Computed values

When SrHfRh2 in P4/mmm is calculated with r²SCAN, the ε2 at 0.5 eV excluding the intraband (Drude) term is 95, the ε2 at 0.75 eV excluding the intraband (Drude) term is 50, the ε2 at 1 eV excluding the intraband (Drude) term is 25, the ε2 at 1.25 eV excluding the intraband (Drude) term is 20, the ε2 at 1.5 eV excluding the intraband (Drude) term is 16 and the ε2 at 2 eV excluding the intraband (Drude) term is 11.
We ran r²SCAN on CaRh4In3 in P4/mmm and found that its ε2 at 3 eV excluding the intraband (Drude) term is 11 and its ε2 at 5 eV excluding the intraband (Drude) term is 6.9.
When MgCu2Si2 in I4/mmm is calculated with r²SCAN, the ε2 at 0.5 eV excluding the intraband (Drude) term is 28, the ε2 at 0.75 eV excluding the intraband (Drude) term is 20, the ε2 at 1 eV excluding the intraband (Drude) term is 20, the ε2 at 1.25 eV excluding the intraband (Drude) term is 13, the ε2 at 1.5 eV excluding the intraband (Drude) term is 9.6 and the ε2 at 2 eV excluding the intraband (Drude) term is 13.
When CaPt2AlSn in P4/nmm is calculated with r²SCAN, the ε2 at 0.5 eV excluding the intraband (Drude) term is 100, the ε2 at 0.75 eV excluding the intraband (Drude) term is 46, the ε2 at 1 eV excluding the intraband (Drude) term is 34, the ε2 at 1.25 eV excluding the intraband (Drude) term is 25, the ε2 at 1.5 eV excluding the intraband (Drude) term is 20 and the ε2 at 2 eV excluding the intraband (Drude) term is 9.7.
When Ni3Ir in P63/mmc is calculated with r²SCAN, the ε2 at 3 eV excluding the intraband (Drude) term is 15 and the ε2 at 5 eV excluding the intraband (Drude) term is 5.4.
We ran r²SCAN on Y2Ir4CuGa3 in P-4m2 and found that its ε2 at 0.5 eV excluding the intraband (Drude) term is 52, its ε2 at 0.75 eV excluding the intraband (Drude) term is 41, its ε2 at 1 eV excluding the intraband (Drude) term is 37, its ε2 at 1.25 eV excluding the intraband (Drude) term is 32, its ε2 at 1.5 eV excluding the intraband (Drude) term is 26 and its ε2 at 2 eV excluding the intraband (Drude) term is 21.
When W13Mo3 in Amm2 is calculated with r²SCAN, the ε2 at 0.5 eV excluding the intraband (Drude) term is 20, the ε2 at 0.75 eV excluding the intraband (Drude) term is 27, the ε2 at 1 eV excluding the intraband (Drude) term is 20, the ε2 at 1.25 eV excluding the intraband (Drude) term is 17, the ε2 at 1.5 eV excluding the intraband (Drude) term is 19 and the ε2 at 2 eV excluding the intraband (Drude) term is 27.
We ran r²SCAN on Zr3TiN4 in Pm-3m and found that its ε2 at 0.5 eV excluding the intraband (Drude) term is 47, its ε2 at 0.75 eV excluding the intraband (Drude) term is 14, its ε2 at 1 eV excluding the intraband (Drude) term is 7.1, its ε2 at 1.25 eV excluding the intraband (Drude) term is 5.2, its ε2 at 1.5 eV excluding the intraband (Drude) term is 4.5 and its ε2 at 2 eV excluding the intraband (Drude) term is 1.2.
When BaScSb in P4/nmm is calculated with r2SCAN+rVV10, the ε2 at 0.5 eV excluding the intraband (Drude) term is 19, the ε2 at 0.75 eV excluding the intraband (Drude) term is 15, the ε2 at 1 eV excluding the intraband (Drude) term is 13, the ε2 at 1.25 eV excluding the intraband (Drude) term is 9.0, the ε2 at 1.5 eV excluding the intraband (Drude) term is 6.0 and the ε2 at 2 eV excluding the intraband (Drude) term is 6.1.
We ran r²SCAN on Sr2Rh3PtGa4 in P-4m2 and found that its ε2 at 0.5 eV excluding the intraband (Drude) term is 65, its ε2 at 0.75 eV excluding the intraband (Drude) term is 58, its ε2 at 1 eV excluding the intraband (Drude) term is 44, its ε2 at 1.25 eV excluding the intraband (Drude) term is 35, its ε2 at 1.5 eV excluding the intraband (Drude) term is 26 and its ε2 at 2 eV excluding the intraband (Drude) term is 16.
We ran r²SCAN on Mg5Ga5Sn in P-6m2 and found that its ε2 at 0.5 eV excluding the intraband (Drude) term is 170, its ε2 at 0.75 eV excluding the intraband (Drude) term is 117, its ε2 at 1 eV excluding the intraband (Drude) term is 81, its ε2 at 1.25 eV excluding the intraband (Drude) term is 80, its ε2 at 1.5 eV excluding the intraband (Drude) term is 64 and its ε2 at 2 eV excluding the intraband (Drude) term is 31.
We ran r²SCAN on ZrTiSbP in P63mc and found that its ε2 at 0.5 eV excluding the intraband (Drude) term is 57, its ε2 at 0.75 eV excluding the intraband (Drude) term is 42, its ε2 at 1 eV excluding the intraband (Drude) term is 35, its ε2 at 1.25 eV excluding the intraband (Drude) term is 26, its ε2 at 1.5 eV excluding the intraband (Drude) term is 20 and its ε2 at 2 eV excluding the intraband (Drude) term is 18.
When LaFe4B in P6/mmm is calculated with r²SCAN, the ε2 at 3 eV excluding the intraband (Drude) term is 14 and the ε2 at 5 eV excluding the intraband (Drude) term is 7.0.
When Ti6NiTe2 in P-62m is calculated with r²SCAN, the ε2 at 0.5 eV excluding the intraband (Drude) term is 40, the ε2 at 0.75 eV excluding the intraband (Drude) term is 62, the ε2 at 1 eV excluding the intraband (Drude) term is 41, the ε2 at 1.25 eV excluding the intraband (Drude) term is 35, the ε2 at 1.5 eV excluding the intraband (Drude) term is 25 and the ε2 at 2 eV excluding the intraband (Drude) term is 20.
When V2RhPd in P4/mmm is calculated with r²SCAN, the ε2 at 3 eV excluding the intraband (Drude) term is 22 and the ε2 at 5 eV excluding the intraband (Drude) term is 8.8.
We ran r²SCAN on LaZn4Si3 in P4/mmm and found that its ε2 at 0.5 eV excluding the intraband (Drude) term is 21, its ε2 at 0.75 eV excluding the intraband (Drude) term is 19, its ε2 at 1 eV excluding the intraband (Drude) term is 31, its ε2 at 1.25 eV excluding the intraband (Drude) term is 54, its ε2 at 1.5 eV excluding the intraband (Drude) term is 44 and its ε2 at 2 eV excluding the intraband (Drude) term is 23.
We ran r²SCAN on Ca2Zn3Ga in Cm and found that its ε2 at 0.5 eV excluding the intraband (Drude) term is 49, its ε2 at 0.75 eV excluding the intraband (Drude) term is 46, its ε2 at 1 eV excluding the intraband (Drude) term is 45, its ε2 at 1.25 eV excluding the intraband (Drude) term is 27, its ε2 at 1.5 eV excluding the intraband (Drude) term is 26 and its ε2 at 2 eV excluding the intraband (Drude) term is 25.
We ran r2SCAN+rVV10 on Ba2GaAsP in Pmmn and found that its ε2 at 0.5 eV excluding the intraband (Drude) term is 1.1, its ε2 at 0.75 eV excluding the intraband (Drude) term is 3.0, its ε2 at 1 eV excluding the intraband (Drude) term is 2.7, its ε2 at 1.25 eV excluding the intraband (Drude) term is 3.2, its ε2 at 1.5 eV excluding the intraband (Drude) term is 3.3 and its ε2 at 2 eV excluding the intraband (Drude) term is 5.0.
We ran r²SCAN on YPt2Si in Pnma and found that its ε2 at 3 eV excluding the intraband (Drude) term is 13 and its ε2 at 5 eV excluding the intraband (Drude) term is 8.6.
When MnFe3 in Imm2 is calculated with r²SCAN, the ε2 at 0.5 eV excluding the intraband (Drude) term is 37, the ε2 at 0.75 eV excluding the intraband (Drude) term is 19, the ε2 at 1 eV excluding the intraband (Drude) term is 19, the ε2 at 1.25 eV excluding the intraband (Drude) term is 17, the ε2 at 1.5 eV excluding the intraband (Drude) term is 18 and the ε2 at 2 eV excluding the intraband (Drude) term is 17.
We ran r²SCAN on La2MgRh3As4 in P-4m2 and found that its ε2 at 3 eV excluding the intraband (Drude) term is 13 and its ε2 at 5 eV excluding the intraband (Drude) term is 8.4.
We ran r²SCAN on LaNi3Ga in Imma and found that its ε2 at 3 eV excluding the intraband (Drude) term is 11 and its ε2 at 5 eV excluding the intraband (Drude) term is 6.9.
We ran r²SCAN on Sc3InCN in P-3m1 and found that its ε2 at 0.5 eV excluding the intraband (Drude) term is 58, its ε2 at 0.75 eV excluding the intraband (Drude) term is 20, its ε2 at 1 eV excluding the intraband (Drude) term is 15, its ε2 at 1.25 eV excluding the intraband (Drude) term is 13, its ε2 at 1.5 eV excluding the intraband (Drude) term is 13 and its ε2 at 2 eV excluding the intraband (Drude) term is 12.
We ran r²SCAN on RhGaSn in F-43m and found that its ε2 at 0.5 eV excluding the intraband (Drude) term is 26, its ε2 at 0.75 eV excluding the intraband (Drude) term is 20, its ε2 at 1 eV excluding the intraband (Drude) term is 10, its ε2 at 1.25 eV excluding the intraband (Drude) term is 6.2, its ε2 at 1.5 eV excluding the intraband (Drude) term is 5.4 and its ε2 at 2 eV excluding the intraband (Drude) term is 6.6.